Formula & Symmetry & Method & Result \\
\hline
Ag2CO3 & P21/m & PBE+D3 & cell volume (Z = 2) 155.6 Å³ \\
Ag5In & P4/mmm & PET-OMAD-S (machine-learned potential) & cell volume (Z = 1) 105.5 Å³ \\
NbO$_{6}$Pb$_{2}$Sc & Amm2, No. 38 & GGA-PBE & cell volume (Z = 2) 288.1 Å³ \\
Ge$_{2}$SeSn$_{2}$Te$_{3}$ & I4/mmm, No. 139 & PET-OMAD-S (machine-learned potential) & cell volume (16 atoms) 437.1 Å³ \\
CaPdSn & P4/nmm, No. 129 & GGA-PBEsol & cell volume 142.7 Å³; number of formula units Z 2; volume per atom 23.78 Å³ \\
InLiO$_{6}$Te$_{2}$ & P3, No. 143 & r²SCAN & cell volume (Z = 1) 155.7 Å³; volume per atom 15.57 Å³ \\
Ba$_{3}$Cu$_{4}$Sb$_{4}$Sr & C2/m, No. 12 & HISS & cell volume 686.5 Å³; number of formula units Z 2 \\
Cs$_{2}$F$_{6}$RbSb & Fm-3m, No. 225 & GGA-PBEsol & cell volume (Z = 4) 904.4 Å³ \\
B$_{4}$Fe$_{3}$Ga & Pmmm, No. 47 & r²SCAN & cell volume (8 atoms) 68.72 Å³ \\
AlBaGe & P2$_{1}$3, No. 198 & r²SCAN & cell volume 345.7 Å³; number of formula units Z 4 \\
Be$_{36}$C$_{28}$Mg$_{2}$Ta$_{9}$ & P4/mmm, No. 123 & r²SCAN & cell volume (Z = 1) 604.5 Å³; volume per atom 8.060 Å³ \\
AgCu$_{2}$Pd & P4/mmm, No. 123 & GGA-PBEsol & cell volume 53.88 Å³; number of formula units Z 1; volume per atom 13.47 Å³ \\